Computed values

Q: What does PBEsol+DMFT give for the (111) surface of RhNi3 (Pm-3m) (8.2 Å film)?
A: The Sommerfeld coefficient γ is 36.428 mJ/(mol K²).

Task: estimate the PBEsol+DMFT result for Ta<sub>4</sub>Ti<sub>3</sub> (P6/mmm).
Answer: Sommerfeld coefficient γ 31.976 mJ/(mol K²)